Calculated properties

Compound, Symmetry, System, Functional, Remark, Result, lab value
B₃Mn₄N, P-6m2, -, r²SCAN, -, magnetization M 0.0 μB per atom, -
Ni₁₄PtV, P4/mmm, -, r²SCAN, -, average volume per atom 11 Å³ per atom, -
Sr3Ti on amorphous ZrO2, -, -, r²SCAN, a learned potential made the glass, vacuum WF of the gate electrode with the dielectric removed 2.777 eV, -
Au₄Sr₃, R-3, -, r²SCAN, -, imaginary part of the interband dielectric function at 3 eV 7.8; imaginary part of the interband dielectric function at 5 eV 4.7, -
Mg₂NiRh, Fm-3m, -, r²SCAN, -, CIELAB lightness L* 82; CIELAB red-green coordinate a* -1; CIELAB yellow-blue coordinate b* 4; C* value in CIELAB color space 4, -
BiSbSe₂Te, R3m, "atomically thin sheet, 2-layer-thick film", r2SCAN+D3(BJ), -, energy of cleavage 0.3 J/m^2, -
Nd₂O₆Rb₃Sm, C2/m, -, r²SCAN, -, average electron effective mass 0.62 m_0, -
PSbSr₃, P2₁/c, -, r2SCAN+rVV10, -, electron mass 9° off the [101] direction 0.25 m_0; electron mass 11° off the [10−1] direction 0.28 m_0; electron m* (∥ b) 0.52 m_0, -
Ba₂La₂MgO₁₂Ti₃, R-3m, -, r²SCAN, -, avg. Bader charge (Ba) 1.57 e; avg. Bader charge (La) 2.18 e; avg. Bader charge (Mg) 1.75 e; avg. Bader charge (Ti) 2.32 e; avg. Bader charge (O) -1.35 e, -
L12 Mn3Ir, Pm-3m, -, r²SCAN, -, largest local moment 3.75 μB; volume magnetization μ0M 0.78 T; magnitude of the spin polarization at the Fermi level 36 %; E(lowest non-FM order) − E(FM) -396 meV per magnetic atom, "ordered moment 2.6 μB (L12 (AuCu3 type), for Mn)"
Rb₂S₆Y₂Zr, C2/m, -, r2SCAN+rVV10, -, average electron effective mass 0.80 m_0, -
PPaSe, I4/mmm, -, r²SCAN, -, ωp 2.12 eV; root mean square (RMS) electron velocity on the Fermi surface 2.33 ×10⁵ m/s; interconnect figure of merit ρλ 28.5 ×10⁻¹⁶ Ω m²; minimum plasma energy ħω_p 0.70 eV; largest principal value of ωp 2.55 eV; ρλ product along the best axis 20.1 ×10⁻¹⁶ Ω m², -
F₂OPt, Pca2₁, "Va_O, chemical potentials set by the host's decomposition products", r2SCAN+rVV10 with HSE06 band edges, -, E_form at the VBM (q = -1) 3.96 eV; E_form at the VBM (q = -2) 6.59 eV, -
PtTeS on WS2, -, -, r2SCAN+rVV10, -, Eb 16.30 meV/Å²; interlayer distance 3.362 Å; interface dipole energy 0.119 eV, -
Fe₅O₇, C2/m, "(101) slab, top layer O, then O, O and Fe", r²SCAN, -, "Fe magnetic moment (topmost sites, within atomic spheres) 3.63 μB", -
CuZn(110) on Y2Si2O7(111) (thortveitite structure), -, -, r2SCAN+rVV10, this method failed a lab check: a work of adhesion's change between two substrates, W_sep 0.72 J/m^2; Wad (capped at 2γ_metal) 0.72 J/m^2; equilibrium wetting angle θeq 124 °, -
Al0.5Ga0.5N/AlN on GaN(0001), -, -, HSE06 + spin-orbit coupling, -, conduction band offset Ec(AlN) − Ec(Al₀.₅Ga₀.₅N) 0.793 eV; theoretical Eg(Al₀.₅Ga₀.₅N) 4.121 eV; theoretical Eg(AlN) 5.080 eV, -
K₂O₁₂Os₃Ti, C2, -, r²SCAN, -, net μ_spin (SOC) 0.99 μB per formula unit, -
Cd₂Yb, P6₃/mmc, -, r²SCAN, -, rms vibrational amplitude of ytterbium along a single axis at T = 298 K 0.109 Å; rms vibrational amplitude of cadmium along a single axis at T = 298 K 0.111 Å, -
AuPt₂V, P4/mmm, -, r²SCAN, -, electric field gradient (EFG) Vzz at vanadium nuclei 2.96 ×10²¹ V/m²; absolute value of eQV_zz/h at the vanadium nucleus 3.72 MHz; highest nuclear quadrupole resonance frequency of vanadium 0.784 MHz, -
CaIrSb₂, P4/nmm, -, r²SCAN, -, CIELAB lightness L* 78; CIELAB red-green coordinate a* -7; CIELAB yellow-blue coordinate b* 8; C* value in CIELAB color space 11, -
Hf₂Pt₄Zn₃, C2/m, -, r²SCAN, -, imaginary part of the interband dielectric function at 0.5 eV 42; imaginary part of the interband dielectric function at 0.75 eV 34; imaginary part of the interband dielectric function at 1 eV 30; imaginary part of the interband dielectric function at 1.25 eV 26; imaginary part of the interband dielectric function at 1.5 eV 25; imaginary part of the interband dielectric function at 2 eV 25, -
SrLiBi, I41md, -, PET-OMat-S (machine-learned potential), -, frequency of the lowest Γ-point optical mode (negative values denote imaginary frequencies) 44.38 cm⁻¹, -
BFe₂Ni, Pnma, (010) slab, r²SCAN, -, E_vac − EF 3.8 eV, -